Computed values

Calculations on Mn4IrSi7 (I-4m2) with PBE yield a unit-cell volume (24 atoms) of 299.8 Å³ and a volume per atom of 12.49 Å³.